{"formula": "tetragonal ZrAuZn2", "sg": "P4/mmm", "xc": "PBEsol", "lowest optical phonon at the zone centre (negative if imaginary) [cm⁻¹]": 86.31, "resistivity from phonons at 300 K (in the basal plane) [μΩ cm]": 29.32, "resistivity from phonons at 300 K (along c) [μΩ cm]": 71.78, "electron-phonon coupling constant λ": 0.989, "electrons' mean free path at 300 K [nm]": 2.734}
{"formula": "T2-phase NaNbO3", "xc": "an optimally tuned hybrid (PBE-based, with a spin-orbit correction)", "calculated excess of the least direct gap over the band gap, by the optimally tuned hybrid [eV]": 0.37}